Computed values

We ran r²SCAN on ordered Zr$_{0.5}$Ti$_{0.5}$Fe (space group Fm-3m, #225) and found that its unscreened free-carrier plasma energy ħω_p is 5.61 eV, its position of the lowest plasmon resonance is 14.78 eV, its total solar absorptance of an opaque surface is 42 %, its VLT (10 nm film) is 23 % and its mean imaginary part of the interband dielectric function from 800 to 2500 nm is 22.